Simulation summary

NaMgBi (space group P4/nmm) by PET-OMAD-S (machine-learned potential) → unit cell volume 171.7 Å³, number of atoms in the cell 6
LaRu₃C (space group Pm3̄m, cubic) by r²SCAN → unit cell volume 74.70 Å³, number of formula units Z 1
ordered Mg₀.₂₅Zn₀.₇₅Se₀.₅S₀.₅ (space group Cmm2, orthorhombic) by r²SCAN → unit cell volume 349.0 Å³, number of atoms in the cell 16, volume per atom 21.81 Å³
La2LuSnN (space group P4/mmm) by PET-OMAD-S (machine-learned potential) → conventional cell volume 120.2 Å³, number of atoms in the cell 5
AgLaO2 (space group R-3m) by MS2 → unit cell volume (hexagonal axes) 229.9 Å³, number of atoms in the cell 12
Tl₂BeBr₄ (space group P2₁/m, monoclinic) by r2SCAN+rVV10 → unit-cell volume (Z = 2) 415.8 Å³
LaYO₂(O₂) (space group Cm, monoclinic) by HSE06 → unit-cell volume 168.7 Å³, number of atoms in the cell 12
antifluorite Li2Te (space group Fm-3m) by PBE+D4 → conventional cell volume (12 atoms) 265.6 Å³
ordered Al₀.₂₅In₀.₅Ga₀.₂₅P (space group P4̄2m, tetragonal) by PBEsol+D3(BJ) → cell volume V 177.7 Å³, number of atoms in the cell 8, volume per atom 22.21 Å³
Na₂SnCAsO₇ (space group P2₁/m, monoclinic) by MACE-MPA-0 (machine-learned potential) → volume of the conventional unit cell 362.1 Å³, number of formula units Z 2
ScGaN₂ (space group R3m, rhombohedral) by PET-OMat-S+D3(BJ) (machine-learned potential) → volume of the conventional unit cell (hexagonal axes) 155.7 Å³, number of formula units Z 3, volume per atom 12.98 Å³
anatase-type ZrO₂ (space group I4₁/amd, tetragonal) by PBEsol → unit cell volume (Z = 4) 170.7 Å³
CrN2 (space group P63/mmc) by SOGGA11 → unit cell volume 46.60 Å³, number of atoms in the cell 6
Tl₂NaIrF₆ (space group Fm3̄m, cubic) by LDA → unit cell volume 567.4 Å³, number of formula units Z 4
CaMnNiP₂ (space group I4̄m2, tetragonal) by LDA → cell volume (Z = 2) 136.5 Å³, volume per atom 13.65 Å³
LiAlGe2Si5As2 (space group C2/m) by r²SCAN → unit cell volume (Z = 4) 940.3 Å³, volume per atom 21.37 Å³
SrGa₂O₄ (space group Fd3̄m, cubic) by MACE-MPA-0 (machine-learned potential) → unit cell volume 735.6 Å³, number of atoms in the cell 56
NiCu₃Mg₂ (space group P3̄m1, trigonal) by r²SCAN → conventional cell volume (6 atoms) 82.15 Å³, volume per atom 13.69 Å³
NaCdP (space group F-43m) by WC → cell volume V (Z = 4) 256.4 Å³
Ba₁₁P₁₀ (space group Immm, orthorhombic) by r2SCAN+rVV10 → unit cell volume (84 atoms) 2591 Å³
LiPd₇ (space group Fm3̄m, cubic) by PET-OMAD-S (machine-learned potential) → cell volume V 455.4 Å³, number of atoms in the cell 32
In₅Te₆ (space group C2/m, monoclinic) by r²SCAN → unit cell volume (Z = 2) 684.9 Å³, volume per atom 31.13 Å³
C₆H₂₂Br₄N₂Sn (space group P1̄, triclinic) by r2SCAN+D3(BJ) → unit-cell volume (35 atoms) 397.7 Å³
ZrNi2Cu3 (space group Imm2) by r²SCAN → volume of the unit cell (Z = 2) 153.4 Å³